| formula | symmetry | case | method | Seebeck coefficient at 600 K and an electron concentration of 10²¹ cm⁻³ with a scattering rate proportional to the density of states [μV K⁻¹] | Seebeck coefficient at 600 K and a hole concentration of 10²¹ cm⁻³ with a scattering rate proportional to the density of states [μV K⁻¹] |
|---|---|---|---|---|---|
| Tl2PtCl6 | Fm-3m | temperature: 600, doping: 21 | scattering in proportion to the density of states in r2SCAN with spin-orbit coupling | -32 | 227 |